Computed values

| Formula | Symmetry | System | experiment | Theory | Remark | Result |
|---|---|---|---|---|---|---|
| SrCa2BiN3 (strontium calcium bismuth nitride) | P21/m, monoclinic | - | - | r2SCAN | - | density ρ 4.61 g/cm3; energy above the lowest-energy combination of other phases 47 meV per atom; cohesive energy of the solid 4.05 eV atom⁻¹; DOS(EF) 0.09 per eV per atom |
| Co2Ni7 | P-31m | - | - | r2SCAN | - | reflectivity at 450 nm 68 %; reflectivity at 550 nm 65 %; reflectivity at 633 nm 67 %; reflectivity at 650 nm 68 % |
| intermetallic Ca2Ag3Al5 | Ibam, orthorhombic | - | - | r2SCAN | - | nearest-neighbour bond length d(Ag–Al) 2.56 Å; nearest-neighbour bond length d(Ca–Ag) 3.25 Å |
| La2NiCoO6 | R-3 | - | - | r²SCAN+U | - | frequency of the highest phonon mode 644 1/cm; maximum longitudinal phonon frequency at the Gamma point 644 1/cm; phonon band center 314 1/cm; equivalent Debye temperature for the first phonon frequency moment 602 K; maximum phonon gap 0 1/cm; zero-point energy correction 58.3 meV per atom |
| hexagonal WC | P-6m2, hexagonal | - | shear modulus = 282 GPa (hexagonal), Young's modulus = 696 GPa (simple hexagonal) | r2SCAN | - | shear modulus μ 297 GPa; tensile modulus 715 GPa |
| HfS2 (hafnium sulfide) | Fd-3m, cubic | at 600 K | - | r2SCAN | - | cutoff frequency for 50% of the phonon heat transport in 100 nm grains 44 1/cm; cutoff frequency for 90% of the phonon heat transport in 100 nm grains 81 1/cm |
| RbRuO4 | I41/a | - | - | r2SCAN | - | electric field gradient Vzz at Rb -0.57 ×10²¹ V/m²; EFG asymmetry parameter η at the Rb site 0.01; magnitude of the Rb quadrupole coupling constant 1.84 MHz; frequency of the uppermost Rb NQR line 0.919 MHz; electric field gradient Vzz at Ru -13.3 ×10²¹ V/m²; EFG asymmetry parameter η at the Ru site 0.00 |
| In/InAs(110) contact | - | - | - | r²SCAN with HSE06 band edges | this method failed a lab check: a barrier's change between two contacts on one III–V crystal; this method failed a lab check: a barrier's change between two nitrides or other such compounds on Si or Ge | electron injection barrier -0.298 eV; hole injection barrier 0.547 eV |
| Ba2PtZrO6 (barium platinum zirconium oxide) | Fm-3m, cubic | oxygen-site nitrogen | - | r²SCAN with HSE06 band edges | - | (+/0) CTL above the VBM 1.29 eV; donor ionization energy (+/0) 2.02 eV; acceptor ionization energy (0/-) 1.71 eV; (0/-) CTL below the CBM 1.60 eV |
| rock salt NaH | - | (110)-oriented surface, terminated by half a layer of NaH over NaH, from the bulk band edges | - | HSE06 | - | CBM depth below vacuum 0.17 eV |
| CuFeHf2O6 (copper iron hafnium oxide) | P-1, triclinic | - | - | r²SCAN+U | - | average volume per atom 12.2 Å3/atom |
| TiN(001) coating on B-type pentoxide-type Ta2O5(110) | - | - | - | r²SCAN+rVV10 with HSE06 band edges | - | electron injection barrier 0.995 eV |
| intermetallic Sc4Pt5Zn | P4/mmm, tetragonal | - | - | r2SCAN | - | shear modulus μ 44.6 GPa; tensile modulus 122 GPa; Poisson ratio 0.37; density ρ 11.9 g/cm3; bulk modulus −V(∂P/∂V) 155 GPa; universal elastic anisotropy index 0.73 |
| Sr2Ga2S5 (strontium gallium sulfide) | Pbca, orthorhombic | at 600 K | - | r2SCAN | - | a-axis κph within one 100 nm crystallite 0.77 W/(m K); b-axis lattice thermal conductivity of a single 100 nm grain 0.67 W/(m K); intragrain lattice thermal conductivity along c for a grain size of 100 nm 0.85 W/(m K) |
| Pd2RhO4 | C2/m | - | - | r2SCAN | - | DOS at the Fermi level 0.23 per eV per atom |
| ScTlSnBr6 (scandium thallium tin bromide) | P312, trigonal | -0.75% uniaxial strain along [1-100] | - | r²SCAN+rVV10 | - | strain energy per atom 0.038 meV per atom; σ_uniaxial (tensile > 0) -0.044 GPa |
| Ge2 Si1 | C2221, orthorhombic | - | - | r2SCAN | - | static εr 22.8 |
| Ba1 O6 Sr1 W1 Y1 | P-1, triclinic | - | - | r²SCAN+U | - | average volume per atom 14.5 Å3/atom |
| film of hexagonal NbN(10-10) on zinc-blende ZnTe(110) | - | - | - | r²SCAN+rVV10 | this method failed a lab check: work of separation | work of separation W_sep 0.470 J/m^2 |
| C9H13N3O | P-1, triclinic | - | - | r²SCAN+rVV10 | - | E_f -0.15 eV atom⁻¹ |
| Sc2SeS | R3m | (11-20) surface, 5.5 Å film | - | r²SCAN+rVV10 | - | average DOS within approximately ±0.2 eV of the Fermi level 0.631 states/eV per atom |
| Sn2MnTe4 (tin manganese telluride) | C2/m, monoclinic | (110)-oriented surface, 11.7 Å film | - | r2SCAN | doubtful: it includes the strain energy of another functional's geometry | γ_surf 0.27 J/m^2 |
| hexagonal Nd2O3(01-11)/orthorhombic PtF4(110) heterojunction | - | - | - | r²SCAN+rVV10 with HSE06 band edges | 4f levels left out | VBO (film relative to the substrate) 1.44 eV; CBO (film relative to the substrate) 3.41 eV |
| kurnakovite (MgB3O3(OH)5·5H2O) | - | - | refractive index = 1.51 (kurnakovite, at 589 nm, single listed value), size of the birefringence = 0.036 (kurnakovite, at 589 nm) | r²SCAN+rVV10 shifted to the HSE06 gap | - | static refractive index n(0) 1.51; ε∞ 2.28; refractive index at 589 nm 1.52; birefringence Δn at long wavelengths 0.029; birefringence Δn at 589 nm 0.030; Abbe coefficient 93 |